## trigonal KNaSiF6 in P312
r2SCAN+SOC results
conventional cell volume: 135.6 Å³
number of formula units Z: 1

## PdPt3Ga8 in Pm-3m
r2SCAN results
conventional cell volume: 208.7 Å³
number of formula units Z: 1

## ZnRh2Pt in I4/mmm
MACE-MPA-0 (machine-learned potential) results
conventional cell volume: 114.7 Å³
number of formula units Z: 2

## Cs2Sr2PBi in P4mm
r2SCAN results
conventional cell volume: 267.7 Å³
number of formula units Z: 1